Computed values

crystal, space group, case, theory, remark, result
Ca₃ZnO₄, "Cmmm, no. 65", -2.4% axial strain along [001] at fixed cross-section, DD-RSH-CAM, -, calculated band gap 6.30 eV
CuZn2AsO6, C2/c, -, r2SCAN, -, field gradient Vzz (Cu) -22.3 ×10²¹ V/m²; field gradient's asymmetry (Cu) 0.09; quadrupole coupling size (Cu) 119 MHz; highest NQR line (Cu) 59.5 MHz; field gradient Vzz (Zn) -3.32 ×10²¹ V/m²; field gradient's asymmetry (Zn) 0.45
Cs₂UO₂(NO₃)₄, "P2₁/c, no. 14", -, r2SCAN+rVV10, -, formation energy -1.29 eV per atom
ScIrZn, "Cmcm, no. 63", -, r2SCAN, -, plasma frequency 4.18 eV; rms Fermi velocity 4.57 ×10⁵ m/s; resistivity times mean free path 15.1 ×10⁻¹⁶ Ω m²; lowest plasma frequency 3.28 eV; highest plasma frequency 5.02 eV; resistivity times mean free path along best axis 12.2 ×10⁻¹⁶ Ω m²
Cu(100) [Fm-3m]/Bi₂OS₂(001) [P4/nmm] stack, -, -, r2SCAN+rVV10, this method failed a lab check: work of separation, work of separation 1.09 J/m²
CaAu₂Al, "Pnma, no. 62", -, r2SCAN-L, -, density of states within about 0.4 eV of the Fermi level 0.347 states/eV per atom
BaNiF₆(10-10) [R-3m]/PtS(101) [P4₂/mmc] stack, -, -, r2SCAN+rVV10, -, work of separation 0.802 J/m²; shortest distance across 2.11 Å; interface dipole 1.38 eV
MgCoSiO4, Pnma, -, HSE06, -, calculated least direct gap 4.55 eV
BaSrPdF₆, "Aea2, no. 41", -, HSE06, -, calculated band gap 4.01 eV
LaZnAlP₂O, "Pmn2₁, no. 31", -, HSE06, -, calculated band gap 2.20 eV
Ag₂ZnSiO₄, "Pc, no. 7", -, r2SCAN, -, electron mass (at 2° from the normal to the ab plane) 0.31 m_e; electron mass (at 2° from a) 0.36 m_e; electron mass (along b) 0.42 m_e
Ca4Cu8PbGeAs6, I-42m, -, PET-OMAD-S (machine-learned potential), -, lowest optical phonon at the zone centre (negative if imaginary) 18.34 cm⁻¹